## rubidium neodymium telluride (RbNdTe2) in #166
r²SCAN+rVV10 results
cell volume V (hexagonal axes): 466.2 Å³
number of formula units Z: 3
volume per atom: 38.85 Å³